Simulation summary

[r²SCAN+rVV10] HfSeS in P3m1, at a temperature of 600 K: median speed (heat carriers along the best direction) = 2.2 km/s, median lifetime (heat carriers along the best direction) = 8.9 ps
[r²SCAN] NiPt(CN)6 in Fm-3m, at a temperature of 300 K: median speed (heat carriers) = 3.6 km/s
[r²SCAN+rVV10] BiInS in C2/m, at 600 K: median speed (heat carriers along the worst direction) = 0.91 km/s, median lifetime (heat carriers along the worst direction) = 23 ps
[r²SCAN+U] SrV2O5 in Pmmn, at a temperature of 600 K: median speed (heat carriers along the best direction) = 2.5 km/s, median lifetime (heat carriers along the best direction) = 3.5 ps
[r²SCAN] BaRhAsO6 in P312, at 600 K: median speed (heat carriers along the worst direction) = 2.0 km/s, median lifetime (heat carriers along the worst direction) = 6.5 ps